Calculated properties

When a thallium-on-copper antisite (Tl_Cu) in ThCuTlSe3 (Cmcm, No. 63) (in the growth that favours it most) is calculated with r2SCAN+rVV10 with HSE06 band edges (remark: further charges may be stable), the formation energy with the Fermi level at midgap is 1.73 eV.
When the oxygen self-interstitial (O_i) in NaCaSiO4H (P21, No. 4) (in the growth that favours it most) is calculated with r2SCAN with HSE06 band edges (remark: further charges may be stable), the formation energy with the Fermi level at midgap is 2.20 eV.
We ran r2SCAN+rVV10 with HSE06 band edges on a nitrogen vacancy (V_N) in C6H11N3 (C2/c, No. 15) (site 8f at 0.22 0.03 0.06, in equilibrium with the phases into which the crystal would decompose) and found that its formation energy with the Fermi level at midgap is 1.48 eV.
We ran r2SCAN with HSE06 band edges on Mg on In's site in CuHg2InS4 (Pmn21) (in the growth that favours it most) and found that its formation energy with the Fermi level at midgap is 0.61 eV.